DFT results

crystal & space group & case & method & lattice thermal conductivity along the most conductive direction at 300 K (dispersion-corrected r2SCAN) [W/m·K] & isotope-pure κph at T = 300 K, averaged over directions (BTE, r2SCAN) [W/m·K] & τ_4ph⁻¹/τ_tot⁻¹ for heat-carrying modes (r2SCAN-BTE, T = 300 K) [%] & r2SCAN BTE mean free path Λ50 at 50% thermal conductivity accumulation at 300 K [nm] & lattice thermal conductivity κa at 300 K from r2SCAN BTE calculations [W/m·K] & b-axis κl at T = 300 K obtained by solving the BTE with the r²SCAN functional [W/m·K] \\
\hline
Mo1 P3 Si1 & P-3m1, #164 & temperature: 300 & r2SCAN+rVV10 & 75.7 & 55.73 & 4.0 & 140.3 & 75.73 & 75.73 \\